Simulation summary

[r2SCAN+rVV10] mercury cadmium telluride Hg2CdTe3 (space group No. 9): E_hull = 4 meV per atom, E_coh = 2.00 eV atom⁻¹, ρ = 7.15 g/cm3, formation enthalpy with spin-orbit coupling = -0.285 eV atom⁻¹
[DFT-r2SCAN] Y2Pd2Ag (space group P4/mbm): free-carrier plasma energy without interband screening = 3.90 eV, minimum principal-axis bare plasma energy ħω_p,min = 3.82 eV, first (lowest) plasmon energy = 10.84 eV, plasmonic FOM (−Re ε/Im ε) at 633 nm = 0.28, percentage of solar radiation absorbed by an opaque slab = 40 %, visible light transmittance of a 10 nm film = 38 %
[DFT-HSE06] intermetallic IrCuZnGa (space group No. 119): near-Fermi-level density of states (DOS, window half-width ≈ 0.2 eV) = 0.234 states/eV per atom, average vF = 9.167 10⁵ m/s
[r2SCAN+D3(BJ)] C4H5N3Se (space group No. 2) (remark: doubtful): hole eff. mass (directional harmonic avg.) = 3.733 m_e
[DFT-HSE06] Ba2ZnGe2O7 (space group No. 113), (100) facet, O termination above Ba, from the bulk band edges: E_vac − E_CBM = 2.56 eV
[r2SCAN+rVV10 shifted to the HSE06 gap] cesium barium uranium telluride Cs3Ba2UTe6 (space group No. 12): calculated energy difference ΔE (absorption onset minus band gap) = 0.08 eV, direct absorption onset at α = 10 μm⁻¹ = 1.79 eV, 589 nm absorption coefficient due to k-conserving transitions = 8.7 per μm, photovoltaic efficiency limit of a 0.5 μm film from direct optical transitions = 29.7 %
[DFT-r2SCAN] W2Rh5Pt (space group Amm2): (ρλ)_max (worst transport axis) = 13.2 ×10⁻¹⁶ Ω m²
[DFT-r2SCAN] intermetallic Ti3CrCo2 (space group No. 123): real relative permittivity (n² − k²) at 633 nm = 16, imaginary relative permittivity (2nk) at 633 nm = 20
[PBEsol+DMFT] NiPS (space group No. 29), neutral missing Ni atom, 24-atom cell: maximum long-time d-shell magnetic moment in the paramagnetic phase = 0.133 μ_B, largest instantaneous d-electron local moment = 1.069 μ_B
[DFT-r2SCAN] zirconium tantalum vanadium germanide Zr3TaV4Ge4 (space group No. 107) (remark: without LO-TO splitting): top zone-centre optical mode = 321 cm-1
[DFT-r2SCAN] Mn4GaGe3 (space group R3) (remark: metallic, and in good metals electrons carry most of the heat): bulk-to-shear modulus ratio = 1.71, longitudinal sound velocity = 4.38 km/s, transverse elastic wave velocity vt = 2.51 km/s, average speed of sound = 2.79 km/s, Debye temperature TD = 341 K, minimum lattice contribution to the thermal conductivity = 0.88 W m-1 K-1
[DFT-r2SCAN] Nb2GaC MAX phase (space group P63/mmc): ρ = 7.69 g/cm3, decomposition energy (negative if stable) = -16 meV per atom, E_coh = 6.43 eV atom⁻¹, DOS(EF) = 0.43 per eV per atom [measured: density = 7.73 g/cm³ (theoretical density from lattice parameters)]
[DFT-r2SCAN] ordered LaAu2In0.5Ga1.5 (space group No. 115): real relative permittivity (n² − k²) at 633 nm = -6.7, imaginary relative permittivity (2nk) at 633 nm = 18
[DFT-PBEsol] Cu2CdSnTe4 (space group I-42m), +1.2% biaxial strain in the (110) plane: calculated bandgap = 0.00 eV
[r2SCAN+rVV10] NaLiPbSnBi6 (space group No. 160): ρ = 8.49 g/cm3, E_coh = 2.58 eV atom⁻¹, DOS(EF) = 0.073 per eV per atom
[DFT-r2SCAN] Na2AsH (space group No. 107): E_form = -0.45 eV atom⁻¹
[DFT-r2SCAN] intermetallic Ti4CrIr3 (space group No. 123): ε2^inter(3 eV) = 20, ε2^inter(5 eV) = 15
[DFT-r2SCAN] neodymium palladium silicide NdPd2Si (space group No. 62): lightness in the CIE L*a*b* color space = 78, color coordinate a* = -2, yellowness (b*) = 8, chroma (C*ab) = 8
[r2SCAN+rVV10 with HSE06 band edges] 1L arsenene contacted by Tl(0001) (remark: this method failed a lab check: a barrier's change between two contacts, against spectra): barrier height ΦBn = 0.557 eV, barrier height ΦBp = 1.55 eV
[DFT-r2SCAN] SrCu3Si2 (space group C2/m), (001) surface: work function Φ = 1.99 eV
[r2SCAN with HSE06 band edges] magnesium selenate (space group No. 63), substitutional Cu on the Mg site: E_ZPL (hole capture, initial charge -1) = 3.83 eV, E_rel (h⁺ capture at q = -1) = 0.66 eV, mean energy of the phonons coupled to hole capture by a centre of charge -1 = 77 meV, lower limit on the Huang–Rhys factor for hole capture by a center of charge -1 = 8.5, classical barrier for nonradiative hole capture in charge state -1 = 3.82 eV, vertical emission energy for radiative hole capture by the -1 state = 3.18 eV
[r2SCAN+rVV10] Fm-3m Rh(110)/F-43m DyNiSb(110): shortest nearest-neighbour distance across the interface = 2.56 Å, dipole potential step across the interface = 1.09 eV
[DFT-HSE06] fluorite calcium fluoride, defect pair of substitutional Y on the Ca site and a H interstitial defect (remark: the host may rearrange around Y_Ca–H_i(-1)): (0/1−) defect level above the top of the valence band = 8.97 eV, (0/1−) defect level below the bottom of the conduction band = 0.48 eV
[r2SCAN+rVV10] K2PuBr4Cl2 (space group No. 12): me* = 20.00 m_e
[r2SCAN+rVV10] amorphous In6Se67S27 (remark: a learned potential made the glass): mass density = 3.829 g/cm3, Young's modulus E = 12.492 GPa, average atomic coordination = 2.213, average bond length d_avg = 2.357 Å, formation energy E_f = 0.018 eV atom⁻¹
[DFT-r2SCAN] Na2AlSi3ON5 (space group No. 144): lattice mismatch strain on GaN(0001) (best symmetry-preserving match) = 0.1 %, smallest commensurate supercell area on GaN(0001) with strain ≤ 2% = 26 Å², lattice mismatch strain with GaN(0001) for the best simple match that retains symmetry = 0.1 %, strain ε at the optimal simple lattice match with GaN(0001) = 0.1 %
[HSE06+SOC] PtP2O6 (space group No. 53), electrons in the conduction band: thermopower S with 1e+18 carriers/cm³ at 300 K = -699 uV/K, thermopower S with 1e+19 carriers/cm³ at 300 K = -500 uV/K, thermopower S with 1e+20 carriers/cm³ at 300 K = -303 uV/K, thermopower S with 1e+21 carriers/cm³ at 300 K = -117 uV/K
[DFT-HSE06] zircon-type hafnium silicate, substitutional N on the O site: emission FWHM at 300 K for electron capture in charge state 0 = 0.79 eV
[r2SCAN+rVV10] Cu2SiO3(SeO3) (space group No. 2) (remark: the magnetic order is undecided): max. atomic moment = 0.68 μ_B, saturation magnetization = 0.00 T, energy of the lowest non-ferromagnetic order relative to the ferromagnetic state = -24 meV per magnetic atom
[r2SCAN+U] strontium cobalt neptunium oxide Sr2CoNpO6 (space group No. 14): effective density of states for holes at T = 300 K = 6.2e+20 cm^-3, ΔE to next VB (same spin) = 0.00 eV, energy separation between the spin-up and spin-down valence-band maxima = 0.05 eV
[DFT-r2SCAN] iridium tetrafluoride (space group No. 43), at 300 K: third- to second-order force ratio F3/F2 in percent at classical thermal displacements = 17, four-phonon percentage of the total scattering rate of heat-carrying phonons = 13, percent of lattice heat conduction due to interband phonon tunneling = 4
[DFT-r2SCAN] intermetallic Ta2WCu (space group No. 123): hyperbolic window width = 0.00 eV, average interband dielectric loss factor ε″ over the 800–2500 nm band = 33